Computed values

## MgRh₃In₂ (space group P3̄m1)
r2SCAN results
distance to the convex hull: 0.0 meV per atom
cohesive energy of the solid: 4.41 eV/atom
N(EF): 0.24 per eV per atom
Sommerfeld constant without mass enhancement: 3.36 mJ/(mol K²)
volumetric mass density: 9.81 g cm⁻³

## V₃Ru₄Ge (space group Pmmm)
r2SCAN results
distance to the convex hull: 39 meV per atom
cohesive energy of the solid: 5.72 eV/atom
N(EF): 0.86 per eV per atom
Sommerfeld constant without mass enhancement: 16.16 mJ/(mol K²)
volumetric mass density: 9.75 g cm⁻³

## Zr₂Cu₂GeSiP₂ (space group P4̄m2)
r2SCAN results
distance to the convex hull: 35 meV per atom
cohesive energy of the solid: 5.08 eV/atom
N(EF): 0.13 per eV per atom
Sommerfeld constant without mass enhancement: 2.40 mJ/(mol K²)
volumetric mass density: 6.34 g cm⁻³

## pyrite-type PdS₂
r2SCAN results
distance to the convex hull: 75 meV per atom
cohesive energy of the solid: 3.61 eV/atom
N(EF): 0.61 per eV per atom
Sommerfeld constant without mass enhancement: 4.32 mJ/(mol K²)
volumetric mass density: 5.44 g cm⁻³
expt.: PdS2 (Pbca): density = 4.75 g/cm³

## BaNi₂As₄ (space group Fddd)
r2SCAN results
distance to the convex hull: 36 meV per atom
cohesive energy of the solid: 3.82 eV/atom
N(EF): 0.44 per eV per atom
Sommerfeld constant without mass enhancement: 7.35 mJ/(mol K²)
volumetric mass density: 6.30 g cm⁻³

## Ti₄RhCu (space group Cmmm)
r2SCAN results
distance to the convex hull: 16 meV per atom
cohesive energy of the solid: 5.05 eV/atom
N(EF): 0.46 per eV per atom
Sommerfeld constant without mass enhancement: 6.48 mJ/(mol K²)
volumetric mass density: 6.51 g cm⁻³

## Sr₃Au₄Ge₄ (space group Immm)
r2SCAN results
distance to the convex hull: 0.0 meV per atom
cohesive energy of the solid: 3.79 eV/atom
N(EF): 0.44 per eV per atom
Sommerfeld constant without mass enhancement: 11.3 mJ/(mol K²)
volumetric mass density: 8.60 g cm⁻³
E_form (SOC): -0.663 eV/atom

## Ti₂Pd₃Ag (space group P4/mmm)
r2SCAN results
distance to the convex hull: 78 meV per atom
cohesive energy of the solid: 4.53 eV/atom
N(EF): 0.87 per eV per atom
Sommerfeld constant without mass enhancement: 12.36 mJ/(mol K²)
volumetric mass density: 9.13 g cm⁻³

## Sr₅Nb₅O₁₇ (space group Pnnm)
r2SCAN results
distance to the convex hull: 0.0 meV per atom
cohesive energy of the solid: 6.50 eV/atom
N(EF): 0.14 per eV per atom
Sommerfeld constant without mass enhancement: 9.2 mJ/(mol K²)
volumetric mass density: 5.26 g cm⁻³

## Zr₂Co₂Ge₂C (space group C2/m)
r2SCAN results
distance to the convex hull: 64 meV per atom
cohesive energy of the solid: 5.73 eV/atom
N(EF): 0.46 per eV per atom
Sommerfeld constant without mass enhancement: 7.56 mJ/(mol K²)
volumetric mass density: 7.60 g cm⁻³

## Sr₂MgRh₄Sn₃ (space group P4̄m2)
r2SCAN results
distance to the convex hull: 34 meV per atom
cohesive energy of the solid: 4.34 eV/atom
N(EF): 0.43 per eV per atom
Sommerfeld constant without mass enhancement: 10.0 mJ/(mol K²)
volumetric mass density: 7.37 g cm⁻³
E_form (SOC): -0.654 eV/atom

## La₅Au₃ (space group P6₃/mcm)
r2SCAN results
distance to the convex hull: 41 meV per atom
cohesive energy of the solid: 4.40 eV/atom
N(EF): 0.96 per eV per atom
Sommerfeld constant without mass enhancement: 18.16 mJ/(mol K²)
volumetric mass density: 8.85 g cm⁻³
E_form (SOC): -0.685 eV/atom

## YSc₂Zn₂ (space group Cmcm)
r2SCAN results
distance to the convex hull: 43 meV per atom
cohesive energy of the solid: 3.31 eV/atom
N(EF): 0.96 per eV per atom
Sommerfeld constant without mass enhancement: 11.30 mJ/(mol K²)
volumetric mass density: 4.81 g cm⁻³

## BaNb5O13 (space group Pbcm)
r2SCAN results
distance to the convex hull: 2 meV per atom
cohesive energy of the solid: 6.73 eV/atom
N(EF): 0.12 per eV per atom
Sommerfeld constant without mass enhancement: 5.3 mJ/(mol K²)
volumetric mass density: 5.23 g cm⁻³

## Mg₈Ga₂Al (space group Immm)
r2SCAN results
distance to the convex hull: 38 meV per atom
cohesive energy of the solid: 2.14 eV/atom
N(EF): 0.36 per eV per atom
Sommerfeld constant without mass enhancement: 9.3 mJ/(mol K²)
volumetric mass density: 2.65 g cm⁻³

## Sc₆Si₂Te₃Se (space group C2/m)
r2SCAN results
distance to the convex hull: 9 meV per atom
cohesive energy of the solid: 4.85 eV/atom
N(EF): 0.41 per eV per atom
Sommerfeld constant without mass enhancement: 11.5 mJ/(mol K²)
volumetric mass density: 4.74 g cm⁻³
E_form (SOC): -1.273 eV/atom